{"formula": "Mg4Nb2Se9", "sg": "P63/m", "xc": "MACE-MPA-0+D3(BJ) (machine-learned potential)", "cell volume [Å³]": 697.8, "number of atoms in the cell": 30}
{"formula": "LaTiPt2Ga", "sg": "I-4m2, no. 119", "xc": "HISS", "unit cell volume [Å³]": 198.1, "number of atoms in the cell": 10}
{"formula": "Pb2SeS", "sg": "P4/mmm, no. 123", "xc": "PBEsol", "unit-cell volume [Å³]": 108.6, "number of formula units Z": 1, "volume per atom [Å³]": 27.16}
{"formula": "Ba2CdIn7", "sg": "P-4m2, no. 115", "xc": "PBEsol", "unit cell volume (Z = 1) [Å³]": 285.4}
{"formula": "PdAu6Zn2", "sg": "C2/m, no. 12", "xc": "r²SCAN", "conventional cell volume (Z = 2) [Å³]": 301.1}
{"formula": "CuBiTe2", "sg": "P3m1", "xc": "PET-OMat-S (machine-learned potential)", "unit-cell volume (4 atoms) [Å³]": 133.8}
{"formula": "ZrS2", "sg": "Fd-3m, no. 227", "xc": "MS-PBEl", "cell volume V (Z = 16) [Å³]": 1173}
{"formula": "ReAgF6", "sg": "R-3", "xc": "r²SCAN", "remark": "doubtful", "volume of the unit cell (hexagonal axes, 24 atoms) [Å³]": 354.7, "volume per atom [Å³]": 14.78}
{"formula": "wurtzite BeO", "xc": "Tersoff (force field)", "unit cell volume (4 atoms) [Å³]": 29.66}
{"formula": "CdTaS2", "sg": "P63/mmc", "xc": "rev-vdW-DF2", "cell volume [Å³]": 164.6, "number of formula units Z": 2}
{"formula": "Fe2SeTe", "sg": "P-6m2", "xc": "PBEsol", "cell volume [Å³]": 64.69, "number of atoms in the cell": 4, "volume per atom [Å³]": 16.17}
{"formula": "Ba4Sr2Ta2O11", "sg": "P1, no. 1", "xc": "HSE06", "unit-cell volume [Å³]": 316.9, "number of formula units Z": 1, "volume per atom [Å³]": 16.68}
{"formula": "ordered CdS0.25Se0.25Te0.5", "sg": "R3m, no. 160", "xc": "PBE", "unit cell volume (hexagonal axes) [Å³]": 766.7, "number of atoms in the cell": 24}
{"formula": "Tl2MnSnS4", "sg": "I-42m, no. 121", "xc": "PBEsol", "conventional cell volume [Å³]": 382.2, "number of atoms in the cell": 16}
{"formula": "La2Os2I", "sg": "P-6m2", "xc": "r2SCAN+rVV10", "unit-cell volume [Å³]": 143.5, "number of formula units Z": 1}
{"formula": "Tl2LiAlH6", "sg": "Fm-3m, no. 225", "xc": "HSE06", "volume of the unit cell [Å³]": 492.1, "number of formula units Z": 4, "volume per atom [Å³]": 12.30}
{"formula": "C18H12N4", "sg": "P-1, no. 2", "xc": "r2SCAN+D3(BJ)-ATM", "volume of the conventional unit cell (Z = 1) [Å³]": 362.0, "volume per atom [Å³]": 10.65}
{"formula": "CuFeTa2O7", "sg": "C2", "xc": "MACE-MPA-0 (machine-learned potential)", "unit cell volume (22 atoms) [Å³]": 301.8, "volume per atom [Å³]": 13.72}
{"formula": "Ca2CoNi2As3", "sg": "Immm, no. 71", "xc": "r²SCAN", "unit cell volume (Z = 4) [Å³]": 549.8}
{"formula": "HfMoO5", "sg": "I4mm, no. 107", "xc": "PBEsol", "unit-cell volume (Z = 2) [Å³]": 267.0}
{"formula": "Ba3InO", "sg": "Pm-3m", "xc": "r2SCAN+rVV10", "volume of the unit cell [Å³]": 164.1, "number of atoms in the cell": 5}
{"formula": "Li2YbPuF8", "sg": "I-4, no. 82", "xc": "r²SCAN", "unit cell volume [Å³]": 296.9, "number of atoms in the cell": 24, "volume per atom [Å³]": 12.37}
{"formula": "KBiSn2O6", "sg": "R3, no. 146", "xc": "PBEsol", "cell volume V (hexagonal axes) [Å³]": 404.1, "number of formula units Z": 3}
{"formula": "La4GaBiO", "sg": "Cmcm", "xc": "r2SCAN+rVV10", "cell volume V (28 atoms) [Å³]": 806.7}